Within r2SCAN, Fe5Co2 (space group R-3m) is found to have a unit cell volume (hexagonal axes) of 241.5 Å³, a number of atoms in the cell of 21 and a volume per atom of 11.50 Å³.

Within r2SCAN, monoclinic Nb2InLuO8 (space group Cm, no. 8) is found to have a cell volume V (Z = 2) of 349.0 Å³.

RbAgS (space group Cmcm) was studied in r²SCAN+rVV10, where its volume of the unit cell (12 atoms) equals 341.4 Å³ and its volume per atom equals 28.45 Å³.

Within r2SCAN, Sc3Ga4 (space group Immm) is found to have a cell volume of 261.1 Å³ and a number of formula units Z of 2.

Within PBEsol, ferroelectric NbLiO3 (space group R3c, no. 161) is found to have a volume of the conventional unit cell (hexagonal axes) of 315.7 Å³, a number of formula units Z of 6 and a volume per atom of 10.52 Å³.

Within r2SCAN, In2AlBAs4 (space group Amm2) is found to have a unit cell volume of 367.9 Å³ and a number of atoms in the cell of 16.

Within r2SCAN, tetragonal KNa3N12 (space group P422, no. 89) is found to have a unit cell volume of 215.2 Å³ and a number of atoms in the cell of 16.

trigonal MoW2S6 (space group P3m1, no. 156) was studied in r²SCAN+D3(BJ), where its cell volume V equals 161.4 Å³ and its number of formula units Z equals 1.

Within PBEsol, monoclinic Mo2WN3 (space group C2/m, no. 12) is found to have a unit cell volume (Z = 4) of 236.0 Å³.

Within SOGGA, hexagonal SnAgMg (space group P6_3/mmc, no. 194) is found to have a conventional cell volume (Z = 2) of 123.4 Å³ and a volume per atom of 20.57 Å³.

monoclinic CuNa2F4 (space group P2_1/c, no. 14) was studied in PBEsol, where its unit cell volume equals 171.9 Å³ and its number of formula units Z equals 2.

rhombohedral Ga3In2N5 (space group R3m, no. 160) was studied in PBEsol, where its cell volume (hexagonal axes) equals 389.5 Å³ and its number of formula units Z equals 3.

orthorhombic NbWO4 (space group Cmmm, no. 65) was studied in PBE, where its conventional cell volume (Z = 2) equals 139.0 Å³.

Within SevenNet-0 (machine-learned potential), NiCu2Al (space group F-43m) is found to have a unit cell volume of 191.8 Å³ and a number of formula units Z of 4.

rhombohedral Bi2Te2Se (space group R3m, no. 160) was studied in PET-MAD-S 1.6+D3(BJ) (machine-learned potential), where its unit cell volume (hexagonal axes, Z = 3) equals 490.5 Å³.

trigonal BiCaKCl6 (space group P-31c, no. 163) was studied in r²SCAN+rVV10, where its unit-cell volume equals 561.6 Å³, its number of atoms in the cell equals 18 and its volume per atom equals 31.20 Å³.